{"formula": "Ba2TiGeO6", "sg": "Fm-3m", "xc": "r2SCAN", "total spin moment [μB/formula unit]": 0.00}